Task: estimate the r2SCAN result for Sc4Ir7P6 in Im-3m.
Answer: electronic density of states N(EF) with SO coupling 0.38 per eV per atom and cohesive energy Ec including the spin-orbit interaction 5.80 eV/atom

Q: What does r2SCAN give for orthorhombic MgRuGe2 in Cmcm?
A: The stiffness coefficient c11 is 136 GPa, the stiffness coefficient c12 is 78.4 GPa, the stiffness coefficient c13 is 88.9 GPa, the stiffness coefficient c22 is 230 GPa, the stiffness coefficient c23 is 71.0 GPa and the stiffness coefficient c33 is 255 GPa.

Task: estimate the r2SCAN result for orthorhombic Hf3Ti2Zn3 in Immm.
Answer: stiffness coefficient c11 164 GPa, stiffness coefficient c12 118 GPa, stiffness coefficient c13 81.9 GPa, stiffness coefficient c22 212 GPa, stiffness coefficient c23 32.6 GPa and stiffness coefficient c33 237 GPa

Task: estimate the r2SCAN+rVV10 result for a film of Fm-3m Ag (110) on Fddd Ag2SeO4 (011), fit 2 (remark: this method failed a lab check: work of separation).
Answer: ideal work of separation (W_sep) 1.34 J/m^2

Task: estimate the WC result for Hf4CN3 in Pmmm.
Answer: mean density of states in a window of roughly ±0.2 eV centred on EF 0.289 states/eV per atom

Task: estimate the r2SCAN+rVV10 with HSE06 band edges result for a P3121 BeF2 (10-10)/Pnma P2O5 (100) junction.
Answer: valence band offset of BeF2 with respect to P2O5 -1.48 eV and conduction band offset of BeF2 with respect to P2O5 1.98 eV

Task: estimate the r2SCAN+rVV10 result for trigonal KNaIrCl6 in P-31c.
Answer: computed band gap 0.25 eV

Task: estimate the r2SCAN result for monoclinic Ba3Ca2Au2 in C2/m.
Answer: stiffness coefficient c11 30.2 GPa, stiffness coefficient c12 13.8 GPa, stiffness coefficient c13 7.4 GPa, stiffness coefficient c22 38.4 GPa, stiffness coefficient c23 13.1 GPa and stiffness coefficient c33 26.1 GPa

Task: estimate the r2SCAN and HSE06 result for orthorhombic Cu2ZrF8 in I222.
Answer: stiffness coefficient c44 39.5 GPa, stiffness coefficient c55 37.1 GPa and stiffness coefficient c66 26.7 GPa

Task: estimate the r2SCAN+rVV10 with HSE06 band edges result for P63mc CdSe (10-10) contacted by I41/amd Sn (110) (remark: this method failed a lab check: a barrier's change between two metals on one substrate).
Answer: ΦBn 0.142 eV and ΦBp 1.32 eV

Q: What does r2SCAN give for hexagonal LuNbB4 in P6/mmm?
A: The plasma energy is 4.53 eV, the square root of the mean-square Fermi velocity is 7.22 ×10⁵ m/s, the ρλ is 18.4 ×10⁻¹⁶ Ω m², the minimum plasma frequency is 3.55 eV, the maximum plasma energy ħω_p is 4.95 eV and the best-axis ρλ is 15.2 ×10⁻¹⁶ Ω m².

Q: What does HSE06 + spin-orbit coupling give for p-type transport in γ-dicalcium silicate?
A: The absolute Seebeck coefficient S(T = 300 K) at doping level N = 1e+18 cm⁻³ is 713 μV K⁻¹, the absolute Seebeck coefficient S(T = 300 K) at doping level N = 1e+19 cm⁻³ is 515 μV K⁻¹, the absolute Seebeck coefficient S(T = 300 K) at doping level N = 1e+20 cm⁻³ is 317 μV K⁻¹ and the absolute Seebeck coefficient S(T = 300 K) at doping level N = 1e+21 cm⁻³ is 126 μV K⁻¹.

Q: What does r2SCAN + spin-orbit coupling give for hexagonal La3AlVSe7 in P63?
A: The anisotropy constant K is -0.044 MJ/m³ and the anisotropy energy E_ani is -0.084 meV per magnetic atom.

Task: estimate the r2SCAN result for cubic KBaPb4 in F-43m.
Answer: N_5d(EF) of Ba in states/(eV·Ba atom) 0.59, N_6s(EF) of Pb in states/(eV·Pb atom) 0.079 and N_6p(EF) of Pb in states/(eV·Pb atom) 0.60

Task: estimate the r2SCAN result for tetragonal ScMnCu4Al2 in P4/mmm.
Answer: ρλ figure of merit along the worst transport axis 16.5 ×10⁻¹⁶ Ω m² and degree of spin polarization of the current 3 %

Task: estimate the HSE06 result for Cd5SeS4 in R3m.
Answer: optical permittivity ε_opt 5.35, optical refractive index 2.31, Δn 0.005, sub-gap reflectivity R 0.157 and electronic contribution to the polarizability 36.3 Å³ per formula unit